Calculated properties

According to r2SCAN meta-GGA, trigonal Ag2Ga7 in P-31m, No. 162 has a mean Bader atomic volume of silver of 18.6 Å3 and a mean Bader atomic volume of gallium of 17.1 Å3.